Calculated properties

formula	symmetry	system	functional	remark	result
NiSi/InGaP2 (001) interface	-	-	r²SCAN	-	interfacial energy 1.15 J/m²
monoclinic O7Y5	C2/m, #12	-	WC	-	DOS within ~0.4 eV of EF 0.126 states/eV per atom
trigonal Cs2F6GaLi	P-3m1, #164	-	r²SCAN	-	principal component of the electric field gradient at the cesium site 4.08 ×10²¹ V/m²; cesium electric field gradient (EFG) asymmetry parameter 0.00; magnitude of e²qQ/h at the Cs site 0.338 MHz; Cs NQR frequency ν_NQR (highest line) 0.072 MHz; principal component of the electric field gradient at the lithium site 0.111 ×10²¹ V/m²; lithium electric field gradient (EFG) asymmetry parameter 0.00
2H-gallium antimonide	-	Fe_{Ga} center	r2SCAN+rVV10 with HSE06 band edges	-	acceptor ionization energy (0/-) 0.14 eV; Ec − ε(0/-) 0.60 eV
amorphous Hf0.9Mg0.1O1.9 on Ge	-	-	r²SCAN	a learned potential made the glass; this method failed its lab check	insulator mass density ρ 8.674 g/cc; electronic dielectric constant of the gate insulator 4.077
monoclinic Ge3Se2Te	C2/m, #12	-	r2SCAN+rVV10	-	elastic shear modulus 19 GPa; Young's modulus 47 GPa
orthorhombic BiS5SbSr2	Cmc21, #36	-	r2SCAN shifted to the HSE06 gap with spin–orbit coupling	-	static refractive index n(0) 3.19; ε_inf 10.2; n(589 nm) 3.41; long-wavelength refractive-index anisotropy 0.309; Δn at 589 nm 0.589; photon energy at which the direct absorption coefficient reaches 1 μm⁻¹ 1.08 eV
Ba9Ge4O	I4/m	-	r²SCAN	-	ΔHf -0.92 eV per atom
Li4Mg3ZnAs4	P-43m	-	PET-MAD-S 1.6 (machine-learned potential)	-	GH 41.99 GPa; Young's modulus (Voigt–Reuss–Hill average) 99.10 GPa; ω_max(Γ) of the simulation cell 412.9 cm^-1; LiMgAs–LiZnAs mixing energy (F-43m endmembers as reference) 9.790 meV atom⁻¹; Poisson's ratio νH in the Hill approximation 0.180; polycrystalline longitudinal sound velocity 5.617 km/s
cubic Cs2I6Th	Fm-3m, #225	-	PBEsol	doubtful	harmonic mean of the directional hole effective masses 0.947 m₀
Cu2ZnSiTeSe3	Cm	holes	r2SCAN with spin–orbit coupling	The undoped crystal's own electrons and holes change the coefficient by 10 μV/K or more up to 10¹⁸ per cm³ at 600 K and up to 10¹⁹ at 900 K, and the second set's often at heavier doping and lower temperature too. Those values, of which some even have their sign reversed, hang on the gap, and on giving electrons and holes the same relaxation time. r2SCAN usually makes a gap too narrow. HSE06 gives these bands a gap of 1.27 eV	largest ratio of power factor to scattering time at 300 K with a thermopower of at least 100 μV/K in magnitude 7.2 ×10¹⁰ W/(m K² s)
monoclinic C3Ta2Y2	C2/m, #12	-	r²SCAN	-	elastic shear modulus 91.4 GPa; Young's modulus 229 GPa; Poisson's coefficient ν 0.25; ρ 8.72 g/cc; bulk modulus B 154 GPa; universal anisotropy 0.17